Simulation summary

With r²SCAN, we obtain for PdRh$_9$V$_2$ in P4/mmm (remark: metallic, and in good metals electrons carry most of the heat) a Pugh's ratio B/G of 1.82, a longitudinal elastic wave velocity (v$_l$) of 6.34 km/s, a v$_t$ of 3.57 km/s, a Debye sound velocity v$_D$ of 3.97 km/s, a Θ$_D$ of 495 K and a minimum lattice thermal conductivity of 1.3 W m⁻¹ K⁻¹.